First-principles data

Ti₂ZrN₃ in P3̄m1, no. 164, P atom occupying a N lattice site (site 2 of 4), 1/24 substitution
functional: optPBE-vdW
density of states within about 0.4 eV of the Fermi level: 0.403 states/eV per atom

Ga₄RhIr₂ in I4/mmm, no. 139, neutral Ga on the Rh site, cell size N_atoms = 28
functional: GGA-PBEsol
density of states within about 0.4 eV of the Fermi level: 0.417 states/eV per atom

Ag8In3Sb in R3m
functional: HSE
remark: doubtful: the k-mesh, or the interpolation on it, may be too coarse
density of states within about 0.4 eV of the Fermi level: 0.242 states/eV per atom

ScBi3Ru2O9 in C2/m, at 10 GPa
functional: GGA-PBEsol
density of states within about 0.4 eV of the Fermi level: 0.471 states/eV per atom
spin polarisation near the Fermi level: -20.03 %
largest spin moment on one atom: 0.484 μB

NbWS2Se2 in P3m1, neutral Nb vacancy (next to 6 Se), 48-atom cell
functional: GFN1-xTB (tight binding)
density of states within about 0.4 eV of the Fermi level: 0.495 states/eV per atom

SnPbTe2 in P-3m1, 1 + 1 superlattice
functional: r2SCAN+rVV10
density of states within about 0.4 eV of the Fermi level: 0.120 states/eV per atom

ZnPt₂Sc in Fmmm, no. 69
functional: GGA-PBEsol
remark: doubtful: it relaxed to a cell whose proportions differ from the given one's by over 8%
density of states within about 0.4 eV of the Fermi level: 0.304 states/eV per atom

Hf2ZrSn2Se10 in P-1, neutral Sn vacancy, 30-atom cell
functional: HSE06+D3(BJ)
density of states within about 0.4 eV of the Fermi level: 0.327 states/eV per atom

NbTi₂Zr₃N₆ in P3m1, no. 156, C atom occupying a N lattice site (site 3 of 6), with 16.7% carbon
functional: HSE
density of states within about 0.4 eV of the Fermi level: 0.282 states/eV per atom

AgFe₂S₃ in Cmce, no. 64, Bi atom occupying a S lattice site (4-fold site), 1/12 substitution
functional: GGA-PBEsol
remark: doubtful: it relaxed to a cell whose proportions differ from the given one's by over 8%
density of states within about 0.4 eV of the Fermi level: 0.740 states/eV per atom
spin polarisation near the Fermi level: -4.29 %
net spin moment of the cell: 0.904 μB
largest spin moment on one atom: 0.494 μB

Ni₃RuY₂P₄ in P4̄m2, no. 115
functional: optB86b-vdW
density of states within about 0.4 eV of the Fermi level: 0.454 states/eV per atom

SnAu₃Sb₂ in I4/mmm, no. 139, Ga atom occupying a Sn lattice site, 1/5 substitution
functional: r²SCAN
density of states within about 0.4 eV of the Fermi level: 0.425 states/eV per atom

Al₉Cu₂Ni₂Pt₂ in P3̄m1, no. 164, Sn atom occupying an Al lattice site (next to 6 Ni), 1/27 substitution
functional: r²SCAN
density of states within about 0.4 eV of the Fermi level: 0.198 states/eV per atom

Sn4Ge11Si in P3m1, neutral Ge vacancy (site 1 of 11), 48-atom cell
functional: HISS
density of states within about 0.4 eV of the Fermi level: 0.121 states/eV per atom

FeSi-type AlPt, Bi atom occupying a Pt lattice site, 1/16 substitution
functional: r2SCAN+SOC
density of states within about 0.4 eV of the Fermi level: 0.233 states/eV per atom

SnGe₅ in P2₁/m, no. 11
functional: r²SCAN
density of states within about 0.4 eV of the Fermi level: 0.046 states/eV per atom

Al2BN2Sb in P3m1
functional: r2SCAN+rVV10
density of states within about 0.4 eV of the Fermi level: 0.110 states/eV per atom

InNi₃ in P6₃/mmc, no. 194, Pt atom occupying a Ni lattice site, 1/18 substitution
functional: HISS
remark: doubtful: the cells may differ in a second way, such as a distortion that only some of them made, so their differences needn't come from the stated change
density of states within about 0.4 eV of the Fermi level: 0.218 states/eV per atom
spin polarisation near the Fermi level: 8.04 %
net spin moment of the cell: 14.02 μB
largest spin moment on one atom: 0.927 μB

AlCu₄Zr in F4̄3m, no. 216, Cd atom occupying an Al lattice site, with 12.5% cadmium
functional: MGGAC
density of states within about 0.4 eV of the Fermi level: 0.499 states/eV per atom

V₄W₂ZrHfGe₄ in I4mm, no. 107
functional: SCAN
density of states within about 0.4 eV of the Fermi level: 0.521 states/eV per atom

AlPt₂ in Pmma, no. 51, (100) biaxial strain, ε = -1%
functional: rMS-RPBEl
density of states within about 0.4 eV of the Fermi level: 0.238 states/eV per atom

Al₅W in P6₃22, no. 182
functional: GGA-PBEsol
density of states within about 0.4 eV of the Fermi level: 0.199 states/eV per atom

TiB in Pnma, Pb substituting for Ti, 25% Pb
functional: r²SCAN
density of states within about 0.4 eV of the Fermi level: 0.330 states/eV per atom

Nb₅Ta₃ in P4/mmm, no. 123, neutral Ta-site vacancy (site 2 of 2), cell size N_atoms = 32
functional: HSE12s
density of states within about 0.4 eV of the Fermi level: 1.182 states/eV per atom